{"compound": "Mg2Sc2Te5", "space_group": "C2/m", "method": "r²SCAN+rVV10", "unit-cell volume [Å³]": 4271, "number of atoms in the cell": 144}
{"compound": "zirconium titanate", "space_group": "#31", "method": "DFT (PBE)", "unit-cell volume (12 atoms) [Å³]": 231.1}
{"compound": "Mo3NbS2Se6", "space_group": "#156", "method": "HSE06+D3(BJ)", "unit-cell volume [Å³]": 223.3, "number of formula units Z": 1, "volume per atom [Å³]": 18.61}
{"compound": "BeS2Zn", "space_group": "#26", "method": "optB88-vdW", "unit-cell volume [Å³]": 136.9, "number of formula units Z": 2}
{"compound": "Fe9Ge2Zn", "space_group": "#139", "method": "DFT (r2SCAN)", "unit-cell volume (24 atoms) [Å³]": 290.4}
{"compound": "Al4P2AsSb", "space_group": "P-42m", "method": "DFT (LDA)", "unit-cell volume [Å³]": 180.2, "number of formula units Z": 1}
{"compound": "Cs2H6NaSc", "space_group": "#225", "method": "DFT (r2SCAN)", "unit-cell volume [Å³]": 730.4, "number of atoms in the cell": 40}
{"compound": "Pb2MnReO6", "space_group": "I4mm", "method": "r²SCAN+U", "unit-cell volume [Å³]": 278.6, "number of formula units Z": 2, "volume per atom [Å³]": 13.93}